First-principles data

According to r2SCAN, Mg6Pt5Zn (space group P2/m) has a 450 nm reflectance of 63 %, a 550 nm reflectance of 67 %, a 633 nm reflectance of 67 % and a 650 nm reflectance of 67 %.
According to r2SCAN+rVV10, the 121Sb Mössbauer spectrum of tetragonal Sn2SbSe (space group P4mm) has an isomeric shift of Sb referred to InSb of -1.19 mm/s, a Sb quadrupole interaction eQV_zz of 3.40 mm/s, an electric field gradient Vzz at Sb of -7.76 ×10²¹ V/m² and a ηQ(Sb) of 0.00.
According to Boltzmann equation in r2SCAN, rhombohedral MgIn10O16 (space group R3m) has a relative coherence contribution to the lattice thermal conductivity at 300 K (BTE, r2SCAN) of 6.64 %, a κL,max/κL,min at 300 K (r2SCAN, BTE) of 1.38, a lattice thermal conductivity along the least conductive direction at 300 K (BTE, r2SCAN) of 5.75 W m-1 K-1, a mean ratio of phonon line width to phonon frequency at 300 K (DFT-BTE, r2SCAN) of 1.56 % and an avg. lattice thermal conductivity (LTC) at 300 K with the r2SCAN meta-GGA of 7.2 W m-1 K-1.
According to Boltzmann equation in r2SCAN, with Mg's mass set to 1, monoclinic MgZr4N6 (space group C2/m) (temperature: 300, mass of: Mg, mass: 1.0) has a κl,avg (300 K, BTE, r2SCAN, mass of one element modified) of 7.43 W m-1 K-1, a phonon thermal conductivity κph in the highest-κ direction at 300 K, from the Boltzmann equation with r2SCAN and a modified mass for one element of 9.41 W m-1 K-1, a lowest directional κL at 300 K (r2SCAN, phonon BTE, mass of one element altered) of 5.92 W m-1 K-1, a κ_lat anisotropy ratio (max/min) at 300 K from the r2SCAN phonon BTE with mass substitution on a single element of 1.59, an orientationally averaged lattice thermal conductivity κl at 300 K with monoisotopic elements and mass substitution on one species (Peierls–Boltzmann equation, r2SCAN) of 7.51 W m-1 K-1 and a r²SCAN BTE mode-averaged phonon linewidth normalized by frequency at 300 K with mass substitution on one element of 3.15 %.